Calculated properties

adelite (AsCaHMgO5) by r2SCAN meta-GGA => unit cell volume (36 atoms) 394.6 Å³
orthorhombic CoFe3Ni3 in Imm2 by MEAM (force field) => volume of the conventional unit cell 160.1 Å³, number of atoms in the cell 14